Q: What does PBEsol give for Sr4SnPbO8 (C2/m)?
A: The mean bond length between the Pb site and its 6 nearest neighbours is 2.157 angstrom.